Calculated properties

| crystal | space group | theory | result |
|---|---|---|---|
| CsCl-type RuHf | - | r²SCAN | highest Γ-point phonon frequency of the simulation cell 210.0 cm^-1; Poisson's ratio from the Hill-averaged bulk and shear moduli 0.279; polycrystalline longitudinal elastic wave velocity vl 5.083 km/s; polycrystalline transverse sound velocity 2.814 km/s; ΘD (elastic) 364.5 K |
| Ni8BC3 | P422 | r²SCAN | calculated density 8.377 g cm⁻³; mean nearest-neighbor separation 2.069 Å; unit-cell parameter a 4.774 Å; unit cell dimension c 4.492 Å; average bond length from B to its 10 closest atoms 2.126 Å; average bond length from C to its 10 closest atoms 2.109 Å |